DFT results

## La3IrIn (Cm)
r2SCAN results
d_NN(La–Ir): 2.85 Å
closest In–In contact distance: 3.05 Å
d_NN(La–In): 3.41 Å

## Rb3Sr2SbO6 (C2/m)
r2SCAN results
d_NN(Sb–O): 2.05 Å
d_NN(Sr–O): 2.53 Å
d_NN(Rb–O): 2.81 Å

## As1 C2 Sc4 (Cmcm, No. 63)
r2SCAN results
d_NN(Sc–C): 2.24 Å
d_NN(Sc–As): 2.67 Å

## Rb3KAg2As2 (Pm)
r²SCAN+rVV10 results
d_NN(Ag–As): 2.54 Å
d_NN(K–As): 3.46 Å
d_NN(Rb–As): 3.47 Å
d_NN(Rb–K): 3.50 Å
closest Rb–Rb contact distance: 3.52 Å

## Li2Ca2P6O18·8H2O (P-1, No. 2)
r2SCAN results
d_NN(H–O): 0.97 Å
d_NN(P–O): 1.48 Å
d_NN(Li–O): 2.04 Å
d_NN(Ca–O): 2.33 Å

## NbW6Mo5 (Immm)
r2SCAN results
d_NN(W–Mo): 2.72 Å
d_NN(Nb–W): 2.75 Å

## Ta3VIr4 (P2/m)
r2SCAN results
d_NN(Ta–V): 2.68 Å
d_NN(Ta–Ir): 2.72 Å

## B4 Ir1 Y1 (Cmmm, No. 65)
r2SCAN results
closest B–B contact distance: 1.71 Å
d_NN(Ir–B): 2.25 Å
d_NN(Y–B): 2.63 Å

## C14H10Cl2N4 (C2/c, No. 15)
r²SCAN+rVV10 results
d_NN(H–N): 1.02 Å
d_NN(C–H): 1.08 Å
d_NN(C–N): 1.28 Å
closest C–C contact distance: 1.39 Å
d_NN(C–Cl): 1.74 Å

## As1 Bi2 Sc4 Te1 (P2/m, No. 10)
r²SCAN+rVV10 results
d_NN(Sc–As): 2.77 Å
d_NN(Sc–Bi): 2.91 Å
d_NN(Sc–Te): 2.92 Å

## TaPd4Au4 (I4/mmm)
r2SCAN results
d_NN(Ta–Pd): 2.74 Å
d_NN(Pd–Au): 2.79 Å

## Al1 In1 Ni2 Pd2 Zr2 (P-4m2, No. 115)
r2SCAN results
d_NN(Ni–Al): 2.69 Å
d_NN(Zr–Ni): 2.69 Å
d_NN(Zr–Pd): 2.69 Å
d_NN(Pd–In): 2.82 Å

## Ca1 F8 Na2 Th1 (I-4m2, No. 119)
r2SCAN results
d_NN(Th–F): 2.33 Å
d_NN(Ca–F): 2.36 Å
d_NN(Na–F): 2.42 Å

## MoAlGe (P3212)
r2SCAN results
d_NN(Al–Ge): 2.61 Å
d_NN(Mo–Ge): 2.63 Å

## Ta2WGa2 (P4/mbm)
r2SCAN results
closest Ga–Ga contact distance: 2.42 Å
d_NN(Ta–Ga): 2.57 Å
d_NN(W–Ga): 2.65 Å

## Ag1 C2 Fe1 O6 (R-3, No. 148)
r²SCAN+U results
d_NN(C–O): 1.28 Å
d_NN(Fe–O): 2.02 Å
d_NN(Ag–O): 2.48 Å

## Fe4 Ir1 Rh3 (Pmmm, No. 47)
r2SCAN results
d_NN(Fe–Rh): 2.58 Å
d_NN(Fe–Ir): 2.59 Å

## Co1 Ge3 Zr1 (Pbcm, No. 57)
r2SCAN results
d_NN(Co–Ge): 2.38 Å
closest Ge–Ge contact distance: 2.66 Å
d_NN(Zr–Ge): 2.78 Å

## Ba3 Se7 Zr2 (I4/mmm, No. 139)
r²SCAN+rVV10 results
d_NN(Zr–Se): 2.61 Å
d_NN(Ba–Se): 3.20 Å

## Ag2 Cl4 F2 Tc1 (C2/m, No. 12)
r²SCAN+rVV10 results
d_NN(Tc–F): 1.91 Å
d_NN(Tc–Cl): 2.37 Å
d_NN(Ag–Cl): 2.84 Å

## As1 Ba1 Co2 Ge1 (I4mm, No. 107)
r2SCAN results
d_NN(Co–As): 2.31 Å
d_NN(Co–Ge): 2.33 Å
d_NN(Ba–As): 3.41 Å

## Ti8FeAg3 (P4/mmm)
r2SCAN results
d_NN(Ti–Fe): 2.55 Å
closest Ti–Ti contact distance: 2.79 Å
d_NN(Ti–Ag): 2.91 Å

## TaNi2Rh (P4/mmm)
r2SCAN results
closest Ni–Ni contact distance: 2.61 Å
d_NN(Ta–Rh): 2.61 Å

## Ba2 Bi1 O6 Pu1 (C2/m, No. 12)
r2SCAN results
d_NN(Pu–O): 2.14 Å
d_NN(Bi–O): 2.33 Å
d_NN(Ba–O): 2.68 Å